Computed values

crystal, space group, functional, remark, result
Au5Sb4, "I4/m, no. 87", r2SCAN+rVV10, -, electric field gradient Vzz at Sb -16.4 ×10²¹ V/m²; EFG asymmetry parameter η at the Sb site 0.42; magnitude of CQ(Sb) 215 MHz; highest pure quadrupole resonance frequency of antimony 62.5 MHz
SnIr2RhMg2Y3, "Amm2, no. 38", DFT-r2SCAN, -, unscreened plasma frequency 2.97 eV; r.m.s. Fermi speed 3.47 ×10⁵ m/s; product of resistivity and mean free path 21.0 ×10⁻¹⁶ Ω m²; minimum plasma frequency 2.14 eV; largest principal value of ωp 3.79 eV; best-axis ρλ 13.2 ×10⁻¹⁶ Ω m²
Cs2GeO3, "P21/c, no. 14", DFT-r2SCAN, -, hole effective mass at 31° from the normal to the bc plane 32 m0
melt-quenched amorphous Ge5P15Te47S33 (at.%), -, r2SCAN+rVV10, a learned potential made the glass; the alloy has partly unmixed; this method failed its lab check; its conductivities tend to be low, κAF(100 K) 0.123 W/(m K); κAF(150 K) 0.130 W/(m K); κAF(200 K) 0.133 W/(m K); κAF(250 K) 0.134 W/(m K); κAF(400 K) 0.136 W/(m K); κAF(500 K) 0.136 W/(m K)